Computed values

We ran r2SCAN+rVV10 on AlBN2 [C2/m] and found that its cell volume V (16 atoms) is 174.5 Å³.
We ran DFT-r2SCAN on BaBi2 intermetallic [No. 141] and found that its cell volume V is 439.7 Å³, its number of formula units Z is 4 and its volume per atom is 36.64 Å³.
We ran DFT-HSE06 on LaLuAl2O6 [P-3m1] and found that its cell volume V (Z = 1) is 123.9 Å³.
When Ta3InC (tantalum indium carbide) [No. 63] is calculated with DFT-HSE06, the cell volume V (20 atoms) is 320.1 Å³ and the volume per atom is 16.00 Å³.
We ran DFT-PBE on AlGaSbAs [Pmm2] and found that its cell volume V is 107.1 Å³, its number of formula units Z is 1 and its volume per atom is 26.79 Å³.
When BeAl2SiN4 [I-42m] is calculated with r2SCAN+rVV10, the cell volume V (16 atoms) is 149.9 Å³.
When MgMo2N3 (magnesium molybdenum nitride) [No. 194] is calculated with DFT-r2SCAN, the cell volume V is 118.4 Å³ and the number of atoms in the cell is 12.
When CuTa2O6 [P42/mnm] is calculated with DFT-r2SCAN, the cell volume V is 205.9 Å³ and the number of atoms in the cell is 18.
We ran DFT-HSE06 on CuHgO2 [C2/m] and found that its cell volume V (8 atoms) is 116.4 Å³ and its volume per atom is 14.55 Å³.
When H2Zn2O3 [No. 164] is calculated with rev-vdW-DF2, the cell volume V is 61.94 Å³ and the number of formula units Z is 1.
When Na2ThSb2 [P-3m1] is calculated with HISS+SOC, the cell volume V (5 atoms) is 158.1 Å³ and the volume per atom is 31.63 Å³.
When PdCoSbAs [No. 25] is calculated with DFT-PBEsol, the cell volume V (8 atoms) is 133.2 Å³.